Simulation summary

| Formula | Space group | System | Functional | Result |
|---|---|---|---|---|
| manganese orthovanadate (Mn3V2O8) | Cmce, no. 64 | - | r²SCAN+U | average on-site IFC (Mn) 135 N/m; average on-site IFC (V) 725 N/m; average on-site IFC (O) 214 N/m |
| Ba3Sb2O6 | P-1, no. 2 | conduction electrons | HSE06 + spin-orbit coupling | thermoelectric power at 600 K and a carrier density of 1e+18 cm⁻³ -703 μV K⁻¹; thermoelectric power at 600 K and a carrier density of 1e+19 cm⁻³ -504 μV K⁻¹; thermoelectric power at 600 K and a carrier density of 1e+20 cm⁻³ -306 μV K⁻¹; thermoelectric power at 600 K and a carrier density of 1e+21 cm⁻³ -108 μV K⁻¹ |